Calculated properties

Crystal & Symmetry & Case & Method & Result \\
\hline
Zr3Si3TeSe2 & Cmm2 & - & r²SCAN & mean atomic volume 20.7 Å³/atom \\
GaSi4C4N & R3m & - & HSEsol & calculated E_g 2.80 eV \\
Cs3ScNp2Te6 & C2/m & - & r2SCAN+rVV10 & electron effective mass along the b axis 0.37 m0; effective mass of conduction electrons along a direction inclined 6° to the reciprocal lattice vector a* 0.50 m0; m_e* at 6° from c 0.79 m0 \\
BaCuSb & P63/mmc & holes & HSE06 with spin–orbit coupling & S at carrier concentration 1e+18 cm⁻³ and T = 900 K 16 uV/K; S at carrier concentration 1e+19 cm⁻³ and T = 900 K 31 uV/K; S at carrier concentration 1e+20 cm⁻³ and T = 900 K 92 uV/K \\
FeCo2B & Pnma & (001) surface & r²SCAN & surface energy 2.66 J m-2 \\
Cu2MnSiS4 & I-42m & - & r2SCAN shifted to the HSE06 gap & lowest photon energy with direct absorption coefficient α_dir ≥ 1 μm⁻¹ 2.89 eV; calculated absorption onset relative to the band gap 0.03 eV; lowest photon energy with direct absorption coefficient α_dir ≥ 10 μm⁻¹ 3.49 eV; direct absorption coefficient at 589 nm 0.00 per μm; η_max of an ideal 0.5 μm thick solar cell (direct transitions only) 5.6 % \\
C2/m SrBi2O4(100) on P63/mmc MoTe2(0001) & - & - & r2SCAN+rVV10 with HSE06 band edges & barrier height for holes going from SrBi2O4 to MoTe2 -0.587 eV; barrier height for electrons going from MoTe2 to SrBi2O4 1.74 eV \\
NiPdO3 & R-3 & - & r2SCAN+U & net magnetic moment μ 0.00 μB per atom \\